## monoclinic InScTe3 in Cc, no. 9
GGA-PBE results
conventional cell volume (Z = 4): 745.2 Å³
volume per atom: 37.26 Å³

## orthorhombic ordered In0.8Ga0.2Sb in Imm2, no. 44
PET-OMAD-S+D3(BJ) (machine-learned potential) results
unit cell volume: 642.1 Å³
number of atoms in the cell: 20

## BiSb3Te6 in Cm
PBE+D3(BJ) results
volume of the unit cell: 626.1 Å³
number of atoms in the cell: 20

## hexagonal ClFZr in P63/mmc, no. 194
MACE-MPA-0 (machine-learned potential) results
conventional cell volume: 140.5 Å³
number of atoms in the cell: 6
volume per atom: 23.42 Å³

## lanthanum orthoferrite (LaFeO3)
HSE06 results
unit cell volume (Z = 4): 242.4 Å³

## CdZnS2 in Pna21
r²SCAN results
volume of the conventional unit cell (16 atoms): 356.6 Å³

## HfZrS in P-6m2
GGA-PBEsol results
volume of the unit cell: 115.8 Å³
number of atoms in the cell: 6

## MgHgS2 in P-4m2
r2SCAN+rVV10 results
volume of the unit cell: 95.60 Å³
number of formula units Z: 1

## cubic CoGe (cobalt monogermanide) in Pm-3m, no. 221
GGA-PBEsol results
unit-cell volume (2 atoms): 24.06 Å³

## tetragonal Fe6Ga2N in P4/mmm, no. 123
GGA-PBEsol results
conventional cell volume (Z = 1): 96.70 Å³

## As3BN4 in P-43m
PBEsol+SOC results
unit cell volume (Z = 1): 93.54 Å³
volume per atom: 11.69 Å³

## hexagonal B3Ir in P-6m2, no. 187
SG4 results
volume of the conventional unit cell: 33.57 Å³
number of formula units Z: 1
volume per atom: 8.392 Å³

## tetragonal CoKO4 in I41/a, no. 88
PET-OMat-S (machine-learned potential) results
unit cell volume (Z = 4): 400.9 Å³
volume per atom: 16.71 Å³

## HfAuCu in P4/nmm
HSE12+SOC results
unit-cell volume (6 atoms): 101.0 Å³

## CdSeO3 in Pnma
GGA-PBEsol results
unit cell volume: 235.1 Å³
number of formula units Z: 4

## tetragonal AgHfPd2 in P4/mmm, no. 123
r²SCAN results
unit-cell volume: 67.47 Å³
number of formula units Z: 1

## In4N3Cl3 in Cm
GGA-PBE results
unit-cell volume: 446.1 Å³
number of formula units Z: 2

## VWN2 in Imm2
PET-OMat-S (machine-learned potential) results
unit cell volume: 76.05 Å³
number of formula units Z: 2

## tetragonal Ca3CuSn2 in P4/mmm, no. 123
r²SCAN results
conventional cell volume (6 atoms): 155.6 Å³

## orthorhombic O4TiV in Cmmm, no. 65
GGA-PBE results
volume of the conventional unit cell (Z = 2): 124.6 Å³

## La4Pd2I3 in P-3m1
r2SCAN+rVV10 results
cell volume V (Z = 1): 307.4 Å³

## tetragonal AlF5Li2 in P4/mmm, no. 123
sX-LDA results
remark: doubtful: the cell isn't fully relaxed
volume of the conventional unit cell (8 atoms): 88.99 Å³

## tetragonal Co2Fe3Ir3 in P4mm, no. 99
r²SCAN results
unit cell volume (Z = 1): 103.9 Å³

## tetragonal C28H16N10NiS4 in I-4, no. 82
r2SCAN+rVV10 results
volume of the unit cell (118 atoms): 1344 Å³